{"compound": "Zr-Ni-Cu compound ZrNiCu", "space_group": "P6̄2m, no. 189", "method": "DFT (PBE)", "unit cell volume [Å³]": 136.1, "number of atoms in the cell": 9}
{"compound": "titanium niobium vanadium silicide Ti₄NbVSi₄", "space_group": "P4/m, no. 83", "method": "r2SCAN meta-GGA", "unit cell volume [Å³]": 149.1, "number of atoms in the cell": 10, "volume per atom [Å³]": 14.91}
{"compound": "Ni6SnPb", "space_group": "Cmmm", "method": "PET-OMat-S (machine-learned potential)", "unit cell volume [Å³]": 213.0, "number of atoms in the cell": 16, "volume per atom [Å³]": 13.31}
{"compound": "Pt-In-Al compound PtInAl₂", "space_group": "P3̄m1, no. 164", "method": "DFT (PBEsol)", "unit cell volume [Å³]": 80.01, "number of formula units Z": 1}